rhombohedral potassium azide (KN₃) (R3̄m, no. 166)
functional: PET-OMat-S (machine-learned potential)
cell volume (hexagonal axes, Z = 3): 255.5 Å³

Z-phase NbCrN
functional: rMS-RPBEl
conventional cell volume (Z = 2): 66.51 Å³

rhombohedral AuBiAsCl (R3m, no. 160)
functional: PBE+D3(BJ)
conventional cell volume (hexagonal axes): 349.3 Å³
number of formula units Z: 3

orthorhombic KV₄O₁₀ (Cmcm, no. 63)
functional: PBE
cell volume V: 844.2 Å³
number of formula units Z: 4

triclinic Rb₂AlGaSe₃S (P1, no. 1)
functional: PET-MAD-S 1.6 (machine-learned potential)
cell volume: 249.6 Å³
number of formula units Z: 1

Ca16La7Sb8AsO48 (P1)
functional: r²SCANh
volume of the conventional unit cell: 1098 Å³
number of atoms in the cell: 80

orthorhombic ScMo₂AlIn₃ (Fmm2, no. 42)
functional: PBEsol
unit cell volume (Z = 4): 525.3 Å³

monoclinic Pt₂As (C2/m, no. 12)
functional: r2SCAN
unit cell volume: 198.2 Å³
number of atoms in the cell: 12

PdNbO4 (P21/c)
functional: r2SCAN
unit-cell volume (Z = 12): 836.6 Å³

orthorhombic germanium monosulfide
functional: vdW-DF2
volume of the unit cell (8 atoms): 204.1 Å³
volume per atom: 25.52 Å³

L12 TiCo₃
functional: r2SCAN
remark: doubtful
unit-cell volume: 46.09 Å³
number of atoms in the cell: 4

pyrite-type TiO2 (Pa-3)
functional: RPBE
cell volume V (Z = 4): 120.3 Å³

trigonal TlDyCdCl₆ (P3̄1c, no. 163)
functional: r²SCAN+rVV10
cell volume V: 543.6 Å³
number of formula units Z: 2
volume per atom: 30.20 Å³

Hg2CdSeS2 (Cmc21)
functional: r2SCAN
cell volume (Z = 4): 645.6 Å³

vacancy-ordered double perovskite potassium hexachlorotitanate
functional: PET-MAD-S 1.6 (machine-learned potential)
conventional cell volume (36 atoms): 946.2 Å³

tetragonal BaSrSb₆ (P4/mmm, no. 123)
functional: PBEsol
cell volume V: 230.6 Å³
number of atoms in the cell: 8
volume per atom: 28.82 Å³

monoclinic potassium hydrosulfide (KHS) (P2₁/m, no. 11)
functional: r2SCAN
unit cell volume (6 atoms): 138.8 Å³
volume per atom: 23.14 Å³

RuPtRh4Co2Al8 (P2/m)
functional: PBEsol
volume of the unit cell (16 atoms): 205.2 Å³

ScAlN2 (C2/m)
functional: PBEsol
volume of the unit cell: 157.1 Å³
number of atoms in the cell: 16

Li2TiF6 (P-31m)
functional: r2SCAN
cell volume V (9 atoms): 90.45 Å³
volume per atom: 10.05 Å³

tetragonal Li₂CaSnS₄ (I4̄2m, no. 121)
functional: r2SCAN
cell volume: 344.6 Å³
number of formula units Z: 2

NaScSe2 (R-3m)
functional: HSE06
volume of the unit cell (hexagonal axes, Z = 3): 276.0 Å³
volume per atom: 23.00 Å³

tetragonal zinc indium telluride (ZnIn₂Te₄) (I4̄, no. 82)
functional: AM05
unit cell volume: 470.7 Å³
number of atoms in the cell: 14

monoclinic Ca₂Mg₂AgAu₃Zn₂ (C2, no. 5)
functional: PBEsol
volume of the unit cell (20 atoms): 408.8 Å³

SnSi3Ge4 (P-43m)
functional: AM05
volume of the conventional unit cell: 185.4 Å³
number of atoms in the cell: 8

Zr3Pd2Si4 (C2/m)
functional: r2SCAN
unit cell volume: 299.5 Å³
number of formula units Z: 2
volume per atom: 16.64 Å³

rhombohedral Hf₃Nb₃SnSb (R3, no. 146)
functional: PBE
unit cell volume (hexagonal axes, Z = 3): 488.8 Å³

2H-niobium disulfide
functional: r2SCAN
unit cell volume (Z = 2): 123.0 Å³
volume per atom: 20.50 Å³

cubic Ta₂Ni₂₁B₆ (Fm3̄m, no. 225)
functional: r2SCAN
unit-cell volume: 1132 Å³
number of formula units Z: 4

monoclinic Ag₂HgGeS₃Te (Cm, no. 8)
functional: PBEsol
unit-cell volume (16 atoms): 386.5 Å³

cubic uranium trialuminide (UAl₃) (Pm3̄m, no. 221)
functional: HSE06
conventional cell volume: 78.92 Å³
number of atoms in the cell: 4
volume per atom: 19.73 Å³

hexagonal Hf₂W₃N₅ (P6̄m2, no. 187)
functional: PET-OMat-S (machine-learned potential)
unit-cell volume: 109.4 Å³
number of atoms in the cell: 10